## CaSn₃S₄ [#6]
r2SCAN+rVV10 results
46 component of the elastic stiffness tensor in Voigt notation: 0.2 GPa

## SrCuZn₃ [#63]
r²SCAN results
44 component of the elastic stiffness tensor in Voigt notation: 27.3 GPa
55 component of the elastic stiffness tensor in Voigt notation: 35.6 GPa
66 component of the elastic stiffness tensor in Voigt notation: 25.6 GPa

## ZnGaAlTe₂Se₂ [#1]
r2SCAN+rVV10 results
11 component of the elastic stiffness tensor in Voigt notation: 59.2 GPa
12 component of the elastic stiffness tensor in Voigt notation: 28.9 GPa
13 component of the elastic stiffness tensor in Voigt notation: 33.4 GPa
22 component of the elastic stiffness tensor in Voigt notation: 60.9 GPa
23 component of the elastic stiffness tensor in Voigt notation: 32.3 GPa
33 component of the elastic stiffness tensor in Voigt notation: 65.5 GPa

## Nb2WMo [P4/mmm]
r²SCAN results
11 component of the elastic stiffness tensor in Voigt notation: 396 GPa
12 component of the elastic stiffness tensor in Voigt notation: 156 GPa
13 component of the elastic stiffness tensor in Voigt notation: 156 GPa
33 component of the elastic stiffness tensor in Voigt notation: 395 GPa
44 component of the elastic stiffness tensor in Voigt notation: 59.7 GPa
66 component of the elastic stiffness tensor in Voigt notation: 61.6 GPa